Simulation summary

Formula	Symmetry	Theory	Result
AgC4N3	No. 46	HSE06+D3	unit cell volume 514.8 Å³; number of atoms in the cell 32
ZrVMo2N4	No. 2	PBEsol	unit cell volume 159.9 Å³; number of atoms in the cell 16; volume per atom 9.995 Å³
CoMn2TiO6	No. 146	r2SCAN+U	unit cell volume (hexagonal axes, 30 atoms) 309.6 Å³; volume per atom 10.32 Å³
Tm2In3	No. 83	r²SCAN	unit cell volume 249.2 Å³; number of atoms in the cell 10
Ta3W3N4	No. 99	PBEsol	unit cell volume 115.0 Å³; number of formula units Z 1
Sm3SbO7	No. 63	PBEsol	unit cell volume 611.2 Å³; number of atoms in the cell 44; volume per atom 13.89 Å³
Zr36RhGe17N18	No. 187	r²SCAN	unit cell volume (Z = 1) 1142 Å³
Sr2CaBi2Cu2O8	No. 139	r²SCAN	unit cell volume 432.6 Å³; number of atoms in the cell 30
Y2CuFeO6	P21/c	r2SCAN+U	unit cell volume (Z = 2) 220.0 Å³
La5FePb3	No. 193	PBE	unit cell volume 573.1 Å³; number of formula units Z 2; volume per atom 31.84 Å³
Tl2Ga2Se3Te	P3m1	PBE+D3(BJ)	unit cell volume 228.2 Å³; number of formula units Z 1
CsHSe3	No. 4	PBE0	unit cell volume 337.4 Å³; number of atoms in the cell 10
V3Ir5	No. 38	r²SCAN	unit cell volume 219.5 Å³; number of formula units Z 2; volume per atom 13.72 Å³
InGaAlPAs2	No. 6	PBEsol	unit cell volume 283.3 Å³; number of formula units Z 2
MgHf3B4C2	No. 166	PBEsol	unit cell volume (hexagonal axes, Z = 3) 323.7 Å³
Zn4S3Te	No. 156	PBEsol+D3	unit cell volume 164.9 Å³; number of formula units Z 1; volume per atom 20.61 Å³